DFT results

With PBEsol, we obtain for a (303̄2)-oriented hexagonal Au₃BiLa₃Pt₂ surface in P6̄2m, hexagonal a work function of 3.24 eV.